HISS predicts that ZrWSi (Pnma) has a unit cell volume of 199.0 Å³ and a number of formula units Z of 4.

DFT (LDA) gives Ga2AsSb (P3m1) a unit cell volume of 303.8 Å³ and a number of formula units Z of 3.

PET-OMat-S (machine-learned potential) predicts that Al5N3As2 (R3m) has a conventional cell volume (hexagonal axes) of 431.1 Å³ and a number of formula units Z of 3.

DFT-PBE gives Al2Ru2LaB (P4/mmm) a unit-cell volume of 101.4 Å³ and a number of atoms in the cell of 6.

PBE+U gives V2CoMgO7 (C2) a unit cell volume of 614.7 Å³ and a number of formula units Z of 4.

N12 gives Ga4N3As (P3m1) a unit cell volume of 108.6 Å³ and a number of atoms in the cell of 8.

r²SCAN+U predicts that V4O3F9 (P1) has a conventional cell volume (Z = 2) of 400.3 Å³ and a volume per atom of 12.51 Å³.

PET-MAD-S 1.6 (machine-learned potential) gives C14 Laves phase Cr2Ti a unit cell volume of 160.1 Å³ and a number of atoms in the cell of 12.

MACE-MPA-0 (machine-learned potential) gives Zr2Hf2SO5 (P1) a unit cell volume of 144.3 Å³ and a number of formula units Z of 1.

DFT (r2SCAN) predicts that ZrTiCo (Imma) has a unit cell volume (12 atoms) of 193.6 Å³.

hybrid DFT (HSE06) predicts that NbTa3As4Se4 (Pm) has a conventional cell volume of 228.4 Å³ and a number of formula units Z of 1.

rev-vdW-DF2 predicts that Al3Pt2Pd (P4/mmm) has a unit cell volume (Z = 1) of 86.99 Å³.

PET-MAD-S 1.6 (machine-learned potential) gives TlInF6 (R-3) (remark: doubtful: it relaxed to a cell whose proportions differ from the given one's by over 8%) a unit cell volume (hexagonal axes, 24 atoms) of 359.0 Å³.

r²SCAN+D3(BJ)-ATM gives SnMg4GeO8 (P3m1) a cell volume V of 159.7 Å³ and a number of formula units Z of 1.

DFT (r2SCAN) gives V4Mo3 (R-3) a unit cell volume (hexagonal axes) of 597.2 Å³ and a number of formula units Z of 6.

DFT (r2SCAN) gives NiCo2Si6 (P-3m1) a volume of the conventional unit cell of 113.4 Å³ and a number of formula units Z of 1.